## ordered Mg0.5Zn0.5Ga in P4/mmm
isotropic Eliashberg theory in r²SCAN results
superconducting critical temperature T_c (isotropic Migdal–Eliashberg, r2SCAN): 3.3 K